compound	space group	theory	remark	result
ScIr3Si7	R-3c	HSE06 + spin-orbit coupling	-	thermoelectric power of the undoped crystal parallel to the a axis at 300 K -67 μV K⁻¹; thermoelectric power of the undoped crystal parallel to the a axis at 600 K -61 μV K⁻¹; thermoelectric power of the undoped crystal parallel to the a axis at 900 K -39 μV K⁻¹; S<sub>c</sub> (undoped, 300 K) 18 μV K⁻¹; S<sub>c</sub> (undoped, 600 K) 28 μV K⁻¹; S<sub>c</sub> (undoped, 900 K) 29 μV K⁻¹
Ag<sub>2</sub>CdSiTe<sub>2</sub>Se<sub>2</sub>	#42	r2SCAN + spin-orbit coupling	The undoped crystal's own electrons and holes change the coefficient by 10 μV/K or more up to 10¹⁸ per cm³ at 600 K and up to 10¹⁹ at 900 K, and the second set's often at heavier doping and lower temperature too. Those values, of which some even have their sign reversed, hang on the gap, and on giving electrons and holes the same relaxation time. r2SCAN usually makes a gap too narrow. HSE06 gives these bands a gap of 0.91 eV	intrinsic Seebeck coefficient at 300 K -479 μV K⁻¹; intrinsic Seebeck coefficient at 600 K -232 μV K⁻¹; intrinsic Seebeck coefficient at 900 K -156 μV K⁻¹